LiSrSb (Pnma), gap: HSE06, wavelength: 589, thickness: 500; r2SCAN with independent particles and HSE06's gap, at long wavelengths; independent-particle refractive index in the long-wavelength limit 2.93; long-wavelength birefringence in the independent-particle approximation 0.030